Simulation summary

Q: What does r²SCAN with spin–orbit coupling give for Ni5Ge (space group Cmme)?
A: The anisotropy constant K is 0.26 MJ/m³ and the magnetocrystalline anisotropy energy is 0.027 meV per magnetic atom.

Task: estimate the r²SCAN+rVV10 shifted to the HSE06 gap result for CsKO (space group R3m).
Answer: refractive index perpendicular to the c axis at 589 nm 1.98 and RI at 589 nm (along c) 1.96

Task: estimate the r²SCAN+rVV10 result for PdRb2I2Br4 (space group I4/mmm).
Answer: energy above the hull (EAH) 7 meV atom⁻¹, energy of cohesion 2.72 eV atom⁻¹, mass density 4.70 g cm⁻³ and E_form (SOC) -1.056 eV atom⁻¹

Q: What does r²SCAN+rVV10 give for SnKAsS5 (space group Pbam)?
A: The V_zz(As) is -18.5 ×10²¹ V/m², the EFG asymmetry (As) is 0.26, the magnitude of C_Q(As) is 139 MHz and the As NQR frequency ν_NQR (highest line) is 70.4 MHz.

Q: What does DFT-r2SCAN give for MoMg3H6 (space group R-3)?
A: The calculated band-gap energy is 1.39 eV.

Q: What does GFN1-xTB (tight binding) give for NiSi2 (space group Fm-3m) ((111)-plane biaxial strain: +1.2%)?
A: The lowest ω_opt(Γ) (< 0 if imaginary) is 167.1 cm-1.

Q: What does r²SCAN+U give for ZrMnTlF7 (space group Cmcm)?
A: The average QTAIM atomic volume of Tl is 29.7 Å^3, the average QTAIM atomic volume of Mn is 9.7 Å^3, the average QTAIM atomic volume of Zr is 9.5 Å^3 and the average QTAIM atomic volume of F is 14.6 Å^3.

Q: What does DFT-r2SCAN give for PuBiCeO2 (space group I4mm)?
A: The calculated E_g (with SOC) is 0.00 eV.

Q: What does DFT-r2SCAN give for MoMnN2 (space group P63/mmc)?
A: The maximum atomic magnetic moment μ_max is 3.92 μ_B, the spontaneous magnetization is 0.00 T and the ferromagnetic stabilization energy relative to the lowest competing magnetic order is -169 meV per magnetic atom.

Task: estimate the DFT-HSE06 result for GaTeCl (space group Pnnm).
Answer: calculated band-gap energy 3.03 eV

Q: What does r²SCAN with spin–orbit coupling give for Tl2GeBrCl3 (space group I4mm)?
A: The valence-band spin splitting is 0.00 meV and the conduction-band spin splitting is 0.00 meV.

Q: What does DFT-HSE06 give for CsMg4Sb2As (space group P4/mmm)?
A: The calculated lowest direct bandgap is 1.42 eV, the calculated E_g (with SOC) is 1.23 eV and the calculated smallest same-k valence-to-conduction gap with SOC is 1.23 eV.

Q: What does r²SCAN+rVV10 give for In3AgAs2Se2 (space group P-4m2) (remark: may be too low, without LO-TO splitting)?
A: The highest phonon frequency ω_max is 236 cm-1.

Q: What does r²SCAN+rVV10 give for NaSCN·2H2O (space group P-1)?
A: The stiffness matrix element C24 is -2.2 GPa, the stiffness matrix element C25 is 0.3 GPa, the stiffness matrix element C26 is -0.2 GPa, the stiffness matrix element C34 is 3.6 GPa, the stiffness matrix element C35 is 2.1 GPa and the stiffness matrix element C36 is 0.0 GPa.

Q: What does DFT-r2SCAN give for InCo2Y2 (space group C2/c)?
A: The volume per atom is 20.4 Å³ per atom.

Task: estimate the DFT-PBEsol result for a (11-20)-oriented surface of AlCdSbSe (space group R3m) (15.2 Å slab).
Answer: calculated minimum direct band gap 0.964 eV

Task: estimate the DFT-r2SCAN result for NaAgCuF6 (space group P42nm).
Answer: effective mass of electrons 1.80 m_0

Q: What does DFT-r2SCAN give for La3Ag4Ga4 (space group Immm)?
A: The shortest Ga–Ga bond length is 2.60 angstrom, the minimum Ag–Ga interatomic distance is 2.62 angstrom, the minimum La–Ag interatomic distance is 3.29 angstrom and the minimum La–Ga interatomic distance is 3.29 angstrom.

Q: What does r²SCAN+D3(BJ) give for alpha-BeCl2?
A: The calculated minimum direct band gap is 7.323 eV.

Task: estimate the r²SCAN with HSE06 band edges result for a F dopant on an O site in Al2Si2O7 (space group C2/c) (8f lattice site located at 0.21, 0.42, 0.11).
Answer: (−/+) CTL above the VBM 5.28 eV and (−/+) CTL below the CBM 1.91 eV

Task: estimate the r²SCAN+U result for CrO5P (space group Pnma).
Answer: rms atomic displacement of chromium per Cartesian direction at 0 K 0.040 angstrom, rms atomic displacement of phosphorus per Cartesian direction at 0 K 0.040 angstrom and rms atomic displacement of oxygen per Cartesian direction at 0 K 0.062 angstrom

Q: What does r²SCAN+rVV10 give for a (112)-oriented surface of SiTe2 (space group I41/a)?
A: The γ_surf is 0.21 J/m2.

Q: What does DFT-r2SCAN give for CaY5 (space group Cm)?
A: The V_zz(Ca) is 0.60 ×10²¹ V/m², the EFG asymmetry (Ca) is 0.49, the magnitude of C_Q(Ca) is 0.591 MHz and the Ca NQR frequency ν_NQR (highest line) is 0.124 MHz.

Task: estimate the r²SCAN+U on a learned potential's paths result for Gd vacancy diffusion in perovskite TiGdO3 (ion charge: 3, path: the easiest).
Answer: E_m 3.08 eV